At the CHGNet 0.3.0 (machine-learned potential) level, Hf2N2O in C2/m shows a volume of 12.0 Å³ per atom. According to DFT-r2SCAN, the Mössbauer signal from 237Np nuclei in SnNpK₂O₆ in Fm3̄m has an isomer shift against NpAl2 (Np) of -60 mm/s. According to r2SCAN+rVV10, PaIn₂SrI₈ in P2/m has a net moment of 0.00 μB per atom. At the DFT-r2SCAN level, AlB8 in P-3m1 shows an energy of formation of 0.26 eV per atom. At the DFT-r2SCAN level, the (0001) facet of ReHfCsN₄ in R3̄m shows a surface energy of 0.10 J/m². At the r2SCAN+rVV10 level, Pd₃Te₂(010) deposited on Cu(100), fit 3 shows a work of separation of 2.55 J/m², a shortest distance across of 2.51 Å and a contact potential of 0.116 eV. According to r2SCAN+U+rVV10, Ti₇Br₁₆ in P2₁/c has a shear modulus of 12.2 GPa, a Young's modulus of 30.5 GPa, a Poisson ratio of 0.25, a density of 4.26 g/cm³, a hydrostatic bulk modulus of 20.1 GPa and a universal anisotropy index of 0.30. Experimentally, Ti7Br16 (orthorhombic, Pnnm) has a density of 4.63 g/cm³ (single crystal). At the DFT-r2SCAN level, GaCd₂AgSe₂S₂ in Cm shows a Frohlich binding (hole) of 24 meV and a Frohlich binding (electron) of 12 meV. According to DFT-r2SCAN, Ti6CoS2 in P-62m has a bulk modulus of 158 GPa. At the PBEsol+DMFT level, Cu₄AuCo in Pmmm shows a largest lasting moment of a d shell in the paramagnet of 1.280 μB, a largest instantaneous moment of a d shell of 1.702 μB and a mass enhancement of the quasiparticles of 3.578. According to M08-HX, TiHf₂Pb₃O₉ in P3m1 (remark: doubtful: the step to a band edge, which was taken from another method's bands, may not hold here) has a calculated smallest direct gap of 7.143 eV. At the DFT-r2SCAN level, Cu₄Ta₅Si₄ in I4/m shows an elastic constant (C16) of 4.5 GPa. At the DFT-HSE06 level, a carbon divacancy in 3C-SiC in F4̄3m shows a binding energy (positive if they attract) (Fermi level at the valence band's top) of -1.38 eV, a binding energy (positive if they attract) (Fermi level at mid-gap) of -0.14 eV, a binding energy (positive if they attract) (Fermi level at the conduction band's bottom) of 1.55 eV and a binding energy (positive if they attract) (between neutral defects) of 1.55 eV. According to r2SCAN+rVV10 with HSE06 band edges, interstitial Br in Rb2(OH)Br in P21/m has a unpaired electrons (charge +1) of 0.00, a unpaired electrons (charge 0) of 1 and a unpaired electrons (charge -1) of 0.00. According to DFT-r2SCAN, HfMnRbS₃ in Cmcm has a site moments (Mn) of 3.68 μB and a site moments (Hf) of -0.19 μB. At the r2SCAN+rVV10 shifted to the HSE06 gap level, C₁₄H₄N₄O₂S₂ in P2₁/c shows a calculated onset above band gap of 0.50 eV, an onset of direct absorption at 10 per μm of 2.69 eV, a direct absorption at 589 nm of 0.00 per μm and an efficiency of an ideal solar cell 0.5 μm thick by direct absorption of 12.2 %. At the PBEsol + SOC level, Hf2Si in I4/mcm shows a resistivity at 300 K (a) of 35 μΩ cm and a resistivity at 300 K (c) of 14 μΩ cm. According to DFT-HSE06, Mg₃B₂N₄ in C222 has a calculated least direct gap of 4.23 eV, a density of 1.90 g/cm³ and an energy above competing phases of 102 meV/atom. According to r2SCAN+rVV10, La₆SbAs₃S₂ in C2/m has a colour CIELAB (L*) of 61, a colour CIELAB (a*) of -2, a colour CIELAB (b*) of -2 and a colour CIELAB (C*) of 3. According to rev-vdW-DF2, Cr₃B₄ in Immm has a spin moment of Cr of 0.00 μB. At the HSEsol level, P on the Te site (site 2 of 2) in ordered PtS₀.₅SeTe₀.₅ in Pm (site fraction 1/4) shows a density of states within about 0.4 eV of the Fermi level of 0.134 states/eV per atom. At the r2SCAN+U level, double perovskite UCoSr₂O₆ (T = 300 K) shows a lattice thermal conductivity within one 100 nm grain (a) of 2.5 W/(m K), a lattice thermal conductivity within one 100 nm grain (b) of 2.3 W/(m K) and a lattice thermal conductivity within one 100 nm grain (c) of 2.5 W/(m K). At the PBEsol + SOC level, GaHf₂N in P6₃/mmc shows a plasma energy (a) of 4.2 eV and a plasma energy (c) of 3.4 eV. At the DFT-r2SCAN level, Pt₇Ag in R3̄m (at the lattice parameters of AgCu₇) shows a mean distance to the nearest neighbour of 2.573 Å and a mean distance from the Pt site to its 12 nearest neighbours of 2.594 Å.